DFT results

r2SCAN gives Pt<sub>9</sub>Cu<sub>3</sub>B<sub>5</sub> in P-62m a net magnetic moment of 0.00 μB/formula unit.
r2SCAN+rVV10 predicts that Zn2TiTe4 in Cm has a net magnetic moment of 0.00 μB/formula unit.
r2SCAN+U predicts that Sr<sub>2</sub>Fe<sub>2</sub>O<sub>5</sub> in Fmmm has a net magnetic moment of 0.00 μB/formula unit.
r2SCAN predicts that RbB<sub>2</sub>PO<sub>6</sub> in I-42d has a net magnetic moment of 0.00 μB/formula unit.
r2SCAN predicts that Nb<sub>3</sub>Al in P6<sub>3</sub>/mmc has a net magnetic moment of 0.00 μB/formula unit.
r2SCAN gives LuCu2O4 in I41/a a net magnetic moment of 0.00 μB/formula unit.
HSE06+D3(BJ) gives EuOI in P4/nmm a net magnetic moment of 6.0 μB/formula unit.
r2SCAN gives Pt<sub>2</sub>As in I4/mmm a net magnetic moment of 0.00 μB/formula unit.
r2SCAN+rVV10 predicts that K<sub>2</sub>AuBi in Cmcm has a net magnetic moment of 0.00 μB/formula unit.
HSE06 gives Ba<sub>2</sub>SrRuO<sub>6</sub> in I4/m a net magnetic moment of 2.0 μB/formula unit.
r2SCAN gives Ti<sub>6</sub>VRu<sub>5</sub> in Immm a net magnetic moment of 0.00 μB/formula unit.
r2SCAN gives Ti<sub>3</sub>Re<sub>2</sub>Ni in P4/mmm a net magnetic moment of 0.00 μB/formula unit.
r2SCAN predicts that TiTa2VCr5 in R-3m has a net magnetic moment of 0.00 μB/formula unit.
r2SCAN predicts that Ca<sub>3</sub>N<sub>2</sub> in I4/mmm has a net magnetic moment of 0.52 μB/formula unit.
PBEsol predicts that Fe<sub>4</sub>NiGa<sub>2</sub> in R-3m (remark: other calculations of this phase find no net moment) has a net magnetic moment of 8.28 μB/formula unit.
r2SCAN gives Ag<sub>2</sub>BeGeSe<sub>4</sub> in I-4 a net magnetic moment of 0.00 μB/formula unit.